Ni(OH)2 (P-3m1): theory against experiment

Density. Calculations give 4.07 g/cm³ with r2SCAN+U+rVV10, 3.86 g/cm³ with HSE06, 4.01 g/cm³ with r2SCAN, 4.11 g/cm³ with r2SCAN+rVV10, 4.049 g/cm³ with rev-vdW-DF2, 3.926 g/cm³ with rVV10 and 3.76 g/cm³ with PBE. Experiment gives 3.95 g/cm³ (theophrastite, calculated from X-ray cell), 3.94 g/cm³ (X-ray), 3.946 g/cm³ (β) and 3.97 g/cm³ (β).

Lattice constant a. Calculations give 3.143 Å with rev-vdW-DF2, 3.178 Å with rVV10 and 3.113 Å with r2SCAN+rVV10. Experiment gives 3.117 Å, 3.126 Å (brucite type), 3.116 Å (β, powder, X-ray diffraction) and 3.131 Å (C6).

Band gap. Calculations give 4.64 eV with HSE06, 0.68 eV with LDA, 0.92 eV with rev-vdW-DF2, 4.48 eV with HSE03, 1.13 eV with rVV10, 3.66 eV with r2SCAN+U+rVV10, 2.60 eV with r2SCAN, 1.16 eV with PW91, 2.54 eV with r2SCAN+rVV10, 1.49 eV with PBE, 4.58 eV with B3LYP, 2.49 eV with rSCAN, 0.84 eV with vdW-DF-C09 and 2.79 eV with LDA+U. Experiment gives 3.7 eV (optical gap, approximate, p-type, discharged electrode material, optical absorption).